LaKGeS4 in P21, neutral V_Ge defect, 28-atom supercell, referenced to the pure elements
functional: PBEsol+D3(BJ)
remark: doubtful: it includes the strain energy of another functional's geometry
formation energy: 3.63 eV

thortveitite (Sc2Si2O7), neutral V_Sc defect, Sc-rich
functional: DFT (r2SCAN)
formation energy: 15.26 eV

NbZr4HfN6 in P3m1, neutral V_Zr defect (site 3 of 4), 36-atom supercell, referenced to the pure elements
functional: hybrid DFT (HSE06)
remark: doubtful: it includes the strain energy of another functional's geometry
formation energy: 2.19 eV

Hf2GeSb in P63/mmc, neutral Sb-on-Ge antisite, 32-atom cell, from the pure elements
functional: DFT (PBEsol)
formation energy: 0.60 eV

V6O13 in C2/m, neutral V vacancy, site 4i at 0.15 0 0.0, V-rich
functional: r²SCAN+U
formation energy: 6.15 eV

Cu6Au5Pt in Immm, neutral V_Cu defect (next to 6 Au, 4 Cu and 2 Pt), 36-atom supercell, referenced to the pure elements
functional: DFT (PBEsol)
formation energy: 0.89 eV

InGd3O6 in Cmc21, neutral V_Gd defect (site 1 of 2), 40-atom supercell, referenced to the pure elements
functional: PET-OMat-S (machine-learned potential)
formation energy: 12.69 eV